DFT results

Task: estimate the DFT (PBEsol) result for TiSiO4 in P2/c.
Answer: electron effective mass 1.53 m_e

Task: estimate the OFR2 result for Na$_3$LiCl$_4$ in Imm2 (remark: doubtful: the cell isn't fully relaxed).
Answer: electron effective mass 0.48 m_e

Q: What does DFT (PBEsol) give for copper zinc silicon sulfide in Pmn2$_1$?
A: The electron effective mass is 0.21 m_e.

Q: What does r2SCAN meta-GGA give for Cs$_2$CaF$_4$ in I4/mmm?
A: The electron effective mass is 0.49 m_e.

Q: What does r2SCAN meta-GGA give for KLi$_2$PbF$_8$ in P$\bar{1}$?
A: The electron effective mass is 8.30 m_e.

Task: estimate the DFT-LDA result for Mg3HgTe4 in Pm.
Answer: electron effective mass 0.11 m_e

Task: estimate the r2SCAN meta-GGA result for Sr$_2$PdF$_6$ in Cmce.
Answer: electron effective mass 47.00 m_e

Task: estimate the mTASK result for Cd$_6$S$_2$SeTe$_3$ in Cm (+2% biaxial (001) strain at constant perpendicular cell length).
Answer: electron effective mass 0.16 m_e

Task: estimate the r2SCAN+rVV10 result for C$_{14}$H$_{22}$O$_8$P$_2$S$_2$ in P$\bar{1}$.
Answer: electron effective mass 13.00 m_e

Task: estimate the optB88-vdW result for CsPo in Pbam (+3% biaxial (001) strain at constant perpendicular cell length).
Answer: electron effective mass 0.67 m_e

Q: What does r2SCAN meta-GGA give for Li5NbO5 in C2/c?
A: The electron effective mass is 1.10 m_e.

Task: estimate the GFN1-xTB (tight binding) result for willemite-II silicon nitride in I$\bar{4}$3d (+0.5% (001) biaxial strain).
Answer: electron effective mass 0.76 m_e
As measured, Si3N4 (amorphous) has an electron mass of 0.5 m_e (film, approximate value).